DFT results

HfZr3Se4Te4 in Cm, Sb incorporated on the Te sublattice (site 4 of 4), 25% Sb-doped
functional: optB88-vdW
electronic density of states near the Fermi level (within about 0.4 eV): 0.350 states/eV per atom

Ag10PtAu in Fmmm, (100) in-plane biaxial strain of +3%
functional: SOGGA
electronic density of states near the Fermi level (within about 0.4 eV): 0.285 states/eV per atom
average in-plane stress (σxx + σyy)/2 (tensile > 0): 5.961 GPa

La8As3PSe4 in R-3m
functional: r2SCAN+rVV10
electronic density of states near the Fermi level (within about 0.4 eV): 0.421 states/eV per atom

Nb9AlB17 in C2/m, two solute atoms near each other
functional: r2SCAN+D3(BJ)
electronic density of states near the Fermi level (within about 0.4 eV): 0.332 states/eV per atom

HfTaW6S12Se4 in Imm2
functional: MGGAC
electronic density of states near the Fermi level (within about 0.4 eV): 0.153 states/eV per atom

Sc3Co6CdIn2 in C2/m
functional: r2SCAN
electronic density of states near the Fermi level (within about 0.4 eV): 0.654 states/eV per atom

MgCr4S8 in R-3m, Ti incorporated on the Cr sublattice (site 2 of 2), 1 out of 8
functional: HSE06
electronic density of states near the Fermi level (within about 0.4 eV): 0.248 states/eV per atom
spin polarization around the Fermi energy: 69.07 %
net spin magnetic moment per cell: 18.05 μB
largest on-site spin moment: 2.968 μB

Mg12Zn2In3Ga in P-6
functional: vdW-DF-C09
electronic density of states near the Fermi level (within about 0.4 eV): 0.382 states/eV per atom